Computed values

When HfSc (R-3m) is calculated with DFT (r2SCAN), the electric field gradient Vzz at Sc is -1.67 ×10²¹ V/m², the ηQ(Sc) is 0.00, the magnitude of the Sc quadrupole coupling constant is 8.86 MHz, the frequency of the uppermost Sc NQR line is 1.90 MHz, the electric field gradient Vzz at Hf is 9.95 ×10²¹ V/m² and the ηQ(Hf) is 0.00.

When CuMnZn2 (P4/mmm) is calculated with DFT (r2SCAN), the electric field gradient Vzz at Mn is -0.16 ×10²¹ V/m², the ηQ(Mn) is 0.00, the magnitude of the Mn quadrupole coupling constant is 1.25 MHz, the frequency of the uppermost Mn NQR line is 0.375 MHz, the electric field gradient Vzz at Cu is 1.44 ×10²¹ V/m² and the ηQ(Cu) is 0.00.

We ran DFT (r2SCAN) on Al3CuMg2 (P63/mmc) and found that its electric field gradient Vzz at Mg is -0.33 ×10²¹ V/m², its ηQ(Mg) is 0.00, its magnitude of the Mg quadrupole coupling constant is 1.60 MHz, its frequency of the uppermost Mg NQR line is 0.480 MHz, its electric field gradient Vzz at Cu is -1.51 ×10²¹ V/m² and its ηQ(Cu) is 0.00.

When CsPu3F10 (C2/m) is calculated with r2SCAN+U, the electric field gradient Vzz at Cs is -0.43 ×10²¹ V/m², the ηQ(Cs) is 0.82, the magnitude of the Cs quadrupole coupling constant is 0.035 MHz and the frequency of the uppermost Cs NQR line is 0.007 MHz.